DFT results

Compound	Symmetry	Functional	Result
Ge₂LaMnRh	I-4m2	r²SCAN	nearest-neighbour Mn–Ge distance 2.52 angstrom; nearest-neighbour Rh–Ge distance 2.52 angstrom; nearest-neighbour La–Ge distance 3.23 angstrom
BaSb₂Zn	Pnma	r²SCAN+rVV10	nearest-neighbour Zn–Sb distance 2.74 angstrom; shortest Sb–Sb distance 2.93 angstrom; nearest-neighbour Ba–Sb distance 3.53 angstrom
SnTe₃	P4/mmm	r²SCAN+rVV10	nearest-neighbour Sn–Te distance 3.16 angstrom; shortest Te–Te distance 3.16 angstrom
samarium oxide fluoride (SmOF)	R-3m	r²SCAN	nearest-neighbour Sm–O distance 2.33 angstrom; nearest-neighbour Sm–F distance 2.48 angstrom
scheelite yttrium orthoniobate	-	r²SCAN	nearest-neighbour Nb–O distance 1.87 angstrom; nearest-neighbour Y–O distance 2.34 angstrom
CaCu₂GaZn	Imm2	r²SCAN	nearest-neighbour Cu–Ga distance 2.39 angstrom; nearest-neighbour Cu–Zn distance 2.42 angstrom; nearest-neighbour Ca–Cu distance 3.20 angstrom
NiPtZnAl	F-43m	r²SCAN	nearest-neighbour Ni–Al distance 2.57 angstrom; nearest-neighbour Ni–Zn distance 2.57 angstrom; nearest-neighbour Pt–Zn distance 2.57 angstrom
LaRh₅Si₂	Immm	r²SCAN	nearest-neighbour Rh–Si distance 2.29 angstrom; nearest-neighbour La–Rh distance 3.16 angstrom
Al₃Y₄Zn	Imm2	r²SCAN	shortest Al–Al distance 2.60 angstrom; nearest-neighbour Zn–Al distance 2.70 angstrom; nearest-neighbour Y–Al distance 3.09 angstrom; nearest-neighbour Y–Zn distance 3.11 angstrom
Cu₃In₄N₅Sr₈	Immm	r²SCAN	nearest-neighbour Cu–N distance 1.87 angstrom; nearest-neighbour Sr–N distance 2.52 angstrom; shortest In–In distance 3.09 angstrom
C₂Ca₆CoN₇	P2₁2₁2	r²SCAN	nearest-neighbour C–N distance 1.23 angstrom; nearest-neighbour Co–N distance 1.82 angstrom; nearest-neighbour Ca–N distance 2.34 angstrom
vanadium trifluoride (VF₃)	C2/c	r²SCAN+U	nearest-neighbour V–F distance 1.92 angstrom